crystal & space group & method & absorption of a small sphere in water (400 to 700 nm) [μm²/μm³] & absorption of a small sphere in water (700 to 1350 nm) [μm²/μm³] \\
\hline
La2CuAl3 & Fmmm & DFT-r2SCAN & 19 & 7.2 \\
AuNi$_2$Pt & Pmmm, #47 & DFT-r2SCAN & 17 & 3.5 \\